Simulation summary

PBEsol+U predicts that SrTaNO2 in I4cm has a mean electron mass of 0.51 electron masses.

r²SCAN+rVV10 predicts that Bi2Sn2Se5 in P-3m1 has a mean electron mass of 0.22 electron masses.

r2SCAN meta-GGA gives Na2Ba6Cr2Ru2O17 in P6_3/mmc a mean electron mass of 11.00 electron masses.

HSE06 hybrid DFT predicts that MgHgZn2Se4 in P3m1 has a mean electron mass of 0.12 electron masses.